Calculated properties

r²SCAN+U predicts that SrLaMo₂O₈ (I4̄, tetragonal) has an electron effective mass in the ab plane of 4.3 m0 and a c-axis electron effective mass of 11 m0.
r²SCAN+rVV10 gives Ra₂HgO₂I₂ (C2/m, monoclinic) an electron effective mass at 12° from [101̄] of 0.38 m0, an electron effective mass at 11° from [101] of 0.39 m0 and a me* along b of 0.44 m0.
r²SCAN predicts that CsCaCuF₆ (Imma, orthorhombic) has an effective electron mass in the a direction of 1.0 m0.
r²SCAN+rVV10 predicts that C₆H₁₈N₄O₄ (P2₁/c, monoclinic) has a conduction-band effective mass at 2° from the a axis of 1.1 m0, a me* along b of 1.8 m0 and an electron effective mass at 2° from the normal to the ab plane of 2.6 m0.
r²SCAN+rVV10 gives C26H26F6N8O6Si (P-1) a conduction-band effective mass at 2° from the a axis of 3.8 m0 and an electron effective mass at 15° from the normal to the ab plane of 7.2 m0.
r²SCAN+rVV10 predicts that Cs₃ScPu₂Te₆ (C2/m, monoclinic) has an effective electron mass in the a direction of 7.1 m0.
r²SCAN predicts that AgGeF₆ (P1̄, triclinic) has an effective electron mass in the a direction of 28 m0.
r²SCAN gives Pb₃TeO₄I₂ (Amm2, orthorhombic) an effective electron mass in the a direction of 0.28 m0, a me* along b of 0.40 m0 and a c-axis electron effective mass of 1.3 m0.
r²SCAN gives RbAl₂F₇ (P2/m, monoclinic) an electron effective mass at 2° from [101] of 0.53 m0, a me* along b of 0.56 m0 and an electron effective mass at 11° from [101̄] of 0.58 m0.
r²SCAN gives Bi₆MgO₄(AsO₄)₄ (P1̄, triclinic) an electron effective mass at 16° from [101̄] of 0.65 m0, an electron effective mass at 2° from [101] of 1.5 m0 and an electron effective mass at 4° from the normal to the ac plane of 4.0 m0.
r²SCAN+rVV10 predicts that MgGe₃Br₈ (R3̄m, rhombohedral) has an electron effective mass in the ab plane of 0.33 m0 and a c-axis electron effective mass of 3.3 m0.
r²SCAN+rVV10 predicts that Pb₃O₂(SO₄) (dibasic lead sulfate) (P2₁/m, monoclinic) has a me* along b of 0.73 m0, an electron effective mass at 17° from the normal to the ab plane of 1.3 m0 and a conduction-band effective mass at 17° from the a axis of 4.1 m0.
r²SCAN+rVV10 gives C₇H₅ON (P1̄, triclinic) an electron effective mass at 24° from the normal to the ab plane of 0.76 m0, an electron effective mass at 16° from [101] of 5.2 m0 and an electron effective mass at 20° from [11̄0] of 11 m0.
r²SCAN predicts that AlVO4-type aluminum phosphate has an electron effective mass at 13° from [110] of 0.49 m0 and a me* perpendicular to that axis of 0.51 m0.
r²SCAN+rVV10 predicts that C₂₈H₈F₁₀S₄ (P1̄, triclinic) has an electron effective mass me* at 18° from c of 0.52 m0, an electron eff. mass (6° off the (100) normal) of 2.8 m0 and a conduction-band effective mass at 18° to the b direction of 9.2 m0.
r²SCAN predicts that Na₂TcF₆ (P3̄m1, trigonal) has an electron effective mass in the ab plane of 13 m0.
r²SCAN+rVV10 predicts that CsTl₂AgCl₄ (Cmcm, orthorhombic) has a c-axis electron effective mass of 0.47 m0, an effective electron mass in the a direction of 0.72 m0 and a me* along b of 7.1 m0.
r²SCAN predicts that TiO2 (Pnma) has a me* along b of 1.5 m0, an effective electron mass in the a direction of 2.0 m0 and a c-axis electron effective mass of 27 m0. Experiment gives TiO2 (anatase, I41/amd) an electron mass of 1 m_e (smallest effective mass, slightly oxygen-deficient).
r²SCAN gives RbLaPd₂H₆ (C2/c, monoclinic) an electron effective mass me* at 14° from c of 0.68 m0, a me* along b of 2.7 m0 and an electron eff. mass (14° off the (100) normal) of 2.9 m0.
r²SCAN predicts that Li₂CaSnS₄ (I4̄2m, tetragonal) has an electron effective mass in the ab plane of 0.83 m0 and a c-axis electron effective mass of 0.75 m0.
r²SCAN+rVV10 predicts that RbNaIn₂Br₈ (I4̄m2, tetragonal) has an electron effective mass in the ab plane of 0.52 m0 and a c-axis electron effective mass of 0.32 m0.
r²SCAN predicts that RbPu2F7 (Cmmm) has a me* along b of 9.8 m0, a c-axis electron effective mass of 18 m0 and an effective electron mass in the a direction of 24 m0.
r²SCAN+rVV10 predicts that Na₂LaYTe₄ (P2/m, monoclinic) has a conduction-band effective mass at 2° from the a axis of 0.48 m0, a me* along b of 0.49 m0 and an electron effective mass at 2° from the normal to the ab plane of 0.68 m0.
r²SCAN+rVV10 gives C₆H₈Cu₂I₂N₂ (P1̄, triclinic) an electron effective mass at 22° from [101] of 12 m0, an electron effective mass at 6° from [101̄] of 16 m0 and an electron effective mass at 11° from the normal to the ac plane of 26 m0.
r²SCAN+rVV10 predicts that YInTe₂ (Amm2, orthorhombic) has an effective electron mass in the a direction of 0.031 m0, a me* along b of 0.27 m0 and a c-axis electron effective mass of 2.4 m0.
r²SCAN+rVV10 gives TlPbI₂Cl (Cmcm, orthorhombic) a c-axis electron effective mass of 0.39 m0, a me* along b of 0.49 m0 and an effective electron mass in the a direction of 0.51 m0.
r²SCAN gives Ti3Pt4Bi2Sb2 (I-42m) an electron effective mass in the ab plane of 0.47 m0 and a c-axis electron effective mass of 1.1 m0.
r²SCAN gives Li2BaSrAsP (P3m1) an electron effective mass in the ab plane of 0.40 m0 and a c-axis electron effective mass of 2.6 m0.